Simulation summary

mBJ predicts that SrHOF in P63mc, no. 186 (+1.5% shear strain between [1-100] and [11-20]) has an effective mass of electrons of 0.61 m₀. r²SCAN+rVV10 gives MnBi(10-10)/SrGa4(101) an interfacial work of separation of 1.42 J/m^2, a minimum atom–atom distance between film and substrate of 2.72 Å and a CPD of 0.276 eV. r2SCAN meta-GGA gives LaSc2 intermetallic in P-3m1, no. 164 a V_zz(La) of -16.1 ×10²¹ V/m², an asymmetry parameter of the electric field gradient at La of 0.00, a La quadrupolar coupling magnitude of 80.4 MHz and a highest zero-field quadrupole resonance frequency of the La nuclei of 17.2 MHz. r²SCAN+U gives the barium vanadium fluoride BaVF6 in C2/m, no. 12 an effective mass of electrons of 11.00 m₀.